First-principles data

With DFT-HSE06, we obtain for orthorhombic MgZnHg2SeTe3 in Aem2, no. 39 a total-energy difference E − E(ordered Pmm2) of -7.768 meV atom⁻¹.